Mg2FeO3 (Cm) by r2SCAN+U -> elastic tensor component C44 99.7 GPa, elastic tensor component C55 105 GPa, elastic tensor component C66 106 GPa, elastic tensor component C15 13.2 GPa, elastic tensor component C25 -3.9 GPa, elastic tensor component C35 8.6 GPa
Cu2Cd0.5Mn0.5SiSe4 (Pmn2_1), random alloy by r2SCAN -> E_form -0.49 eV atom⁻¹
trigonal AuNi2 (P-3m1) by PBEsol+DMFT -> theoretical electronic band gap 0.00 eV
Ir4Si5(001) grown on Cu3Al(001) by r2SCAN+rVV10 -> work of separation 2.88 J/m2, d_min (film–substrate) 2.26 angstrom, work function of Ir4Si5 minus that of Cu3Al 0.23 eV
triclinic AuPtF6 (P-1) by r2SCAN -> T_N 26 K, mean-field ordering temperature 40 K, Curie–Weiss temperature 29 K, spin wave (SW) bandwidth W_SW 34 meV, spin-wave velocity along the fastest direction 6.9 km s⁻¹, lowest spin-wave speed c_min 1.6 km s⁻¹
monoclinic SrRa5S6 (C2/m) by r2SCAN+rVV10 -> energy above the hull (EAH) 20 meV per atom, cohesive energy 4.70 eV atom⁻¹, theoretical density 5.70 g/cc, formation energy with SOC -2.302 eV atom⁻¹
Ni (I4/mmm) by r2SCAN -> ε_1 at 633 nm -13, imaginary part of the dielectric constant at a wavelength of 633 nm 19
trigonal VHfBr6 (P-31m), spins parallel by rev-vdW-DF2 -> average volume per atom 29.7 Å³/atom
Sr2YZn6 (P6/mmm) by r2SCAN -> bare intraband plasma frequency ħω_p 5.00 eV, unscreened plasma energy (minimum over polarisation directions) 4.75 eV, energy of the lowest plasmon mode 11.40 eV, plasmonic FOM (−Re ε/Im ε) at 633 nm 1.4, solar absorptivity of the opaque material 29 %, T_vis of a 10 nm film 49 %
YbIr2 (Fd-3m) by r2SCAN (remark: metallic, and in good metals electrons carry most of the heat) -> bulk-to-shear modulus ratio 2.45, longitudinal elastic wave velocity (v_l) 4.25 km s⁻¹, v_t 2.18 km s⁻¹, Debye velocity 2.45 km s⁻¹, T_D 280 K, minimum lattice thermal conductivity 0.71 W m⁻¹ K⁻¹
Mg2La/Si(001) interface by r2SCAN -> specific interfacial energy 0.06 J/m2
tetragonal Zn3IrCa2Ge4 (P-4m2) by r2SCAN -> Ir 5d orbital occupancy per atom 8.3, band center ε_5d − E_F of occupied Ir states -2.68 eV, Zn 3d orbital occupancy per atom 9.9, band center ε_3d − E_F of occupied Zn states -7.94 eV, Ge 4s orbital occupancy per atom 1.7, band center ε_4s − E_F of occupied Ge states -8.93 eV